First-principles data

With AM05+U, we obtain for trigonal YbMn$_{2}$Sb$_{2}$ in P-3m1 (remark: 4f moments left out) a magnetic moment per formula unit of 0.00 μB. With LDA, we obtain for FePtNi2 in Pmmm (remark: another spin order may be lower) a magnetic moment per formula unit of 4.07 μB.